At the r²SCAN+rVV10 level, Zr5C3N2 (R-3m) shows a volume of the conventional unit cell (hexagonal axes) of 378.6 Å³ and a number of formula units Z of 3.